monoclinic ZrO2, V_{O}–Si_{Zr} pair by DFT-HSE06 → net spin moment (charge +2) 0 μB, net spin moment (charge 0) 0 μB, net spin moment (charge -1) 1 μB
Cu2InGaO4 (P-3m1, no. 164), Ge_{Ga}, substituted fraction x = 1/4 by DFT-r2SCAN → lattice constant a 3.151 Å, lattice constant c 11.62 Å, mean distance from the doped site to its 6 nearest neighbours 2.017 Å, change in volume per atom 1.171 %
Hg3In4I4 (P-1) by r2SCAN+rVV10 → electrons per atom (filled shells, Hg 5d) 10, band centre from the valence band top (filled shells, Hg 5d) -6.49 eV, electrons per atom (filled shells, In 5s) 1.8, band centre from the valence band top (filled shells, In 5s) -3.72 eV, electrons per atom (filled shells, In 5p) 1.4, electrons per atom (filled shells, I 5p) 5.2
Ca2YbReO6 (P2_1/c, no. 14) by DFT-r2SCAN → computed band gap 0.00 eV